r2SCAN run on CaZn10In (space group Pmmm) finished: ε″ (interband, 3 eV) = 12, ε″ (interband, 5 eV) = 2.8
r2SCAN run on Mg2Pt3Ge (space group P63/mmc) finished: ε″ (interband, 3 eV) = 11, ε″ (interband, 5 eV) = 6.6
r²SCAN+rVV10 run on Y2As (space group Cmcm) finished: ε″ (interband, 3 eV) = 8.6, ε″ (interband, 5 eV) = 7.7
r2SCAN run on Y2MgGa (space group P4/mmm) finished: ε″ (interband, 3 eV) = 12, ε″ (interband, 5 eV) = 5.1